Simulation summary

Task: estimate the r²SCAN result for NbPt₅ [Cmmm].
Answer: electric field gradient Vzz at Nb -1.92 ×10²¹ V/m², (Vxx − Vyy)/Vzz at the Nb site 0.32, magnitude of CQ(Nb) 14.9 MHz and highest Nb NQR frequency 2.46 MHz

Task: estimate the r²SCAN+rVV10 result for CsAgZrSe2S [P21/m].
Answer: electric field gradient Vzz at Cs -7.21 ×10²¹ V/m², (Vxx − Vyy)/Vzz at the Cs site 0.69, magnitude of CQ(Cs) 0.598 MHz, highest Cs NQR frequency 0.122 MHz, electric field gradient Vzz at Ag 1.18 ×10²¹ V/m² and (Vxx − Vyy)/Vzz at the Ag site 0.21

Q: What does r²SCAN give for Y₃Rh₂Sn₇ [Cmmm]?
A: The electric field gradient Vzz at Rh is -0.79 ×10²¹ V/m² and the (Vxx − Vyy)/Vzz at the Rh site is 0.74.

Task: estimate the r²SCAN+rVV10 result for MgTlP [R3̄m].
Answer: electric field gradient Vzz at P 0.42 ×10²¹ V/m² and (Vxx − Vyy)/Vzz at the P site 0.00